Computed values

When CePd2Ga3 in P6/mmm is calculated with DFT-r2SCAN, the interband contribution to ε_2 at 3 eV is 10 and the interband contribution to ε_2 at 5 eV is 9.1. We ran DFT-r2SCAN on AuZrHf in I4mm and found that its interband contribution to ε_2 at 0.5 eV is 40, its interband contribution to ε_2 at 0.75 eV is 47, its interband contribution to ε_2 at 1 eV is 36, its interband contribution to ε_2 at 1.25 eV is 26, its interband contribution to ε_2 at 1.5 eV is 29 and its interband contribution to ε_2 at 2 eV is 23.